Computed values

| crystal | symmetry | functional | result |
|---|---|---|---|
| barium iridate (BaIrO3) | P63/mmc | PET-OMAD-S (machine-learned potential) | conventional cell volume (10 atoms) 143.3 Å³; volume per atom 14.33 Å³ |
| Ti6TaMoCu4 | I4/mmm | DFT-r2SCAN | conventional cell volume (Z = 2) 362.1 Å³ |
| Sn3Pb3Se2Te4 | Cm | r2SCAN+rVV10 | conventional cell volume (Z = 2) 751.0 Å³ |
| Al4BSb5 | R3m | PET-OMAD-S (machine-learned potential) | cell volume (hexagonal axes, 30 atoms) 804.7 Å³; volume per atom 26.82 Å³ |
| NaNb15N16 | Fmm2 | DFT-r2SCAN | cell volume V 1364 Å³; number of formula units Z 4 |
| UAlSi | P63/mmc | DFT-r2SCAN | volume of the conventional unit cell (Z = 2) 121.8 Å³ |
| TaAu6Ni | P4/mmm | PET-OMat-S (machine-learned potential) | unit cell volume (8 atoms) 136.7 Å³; volume per atom 17.09 Å³ |
| Ta4Mo3Ir | Pmmm | DFT-r2SCAN | cell volume V (8 atoms) 131.8 Å³ |
| FeCo2Pd | P-6m2 | PET-OMat-S (machine-learned potential) | cell volume 49.35 Å³; number of atoms in the cell 4; volume per atom 12.34 Å³ |
| orthorhombic SrCuO2 | - | DFT-PBEsol | conventional cell volume 225.5 Å³; number of formula units Z 4; volume per atom 14.09 Å³ |
| Ti4AlAsN2 | P-6m2 | AM05 | unit cell volume 101.9 Å³; number of formula units Z 1; volume per atom 12.74 Å³ |
| Ta3CoB4 | Pnma | DFT-r2SCAN | conventional cell volume (Z = 4) 334.7 Å³; volume per atom 10.46 Å³ |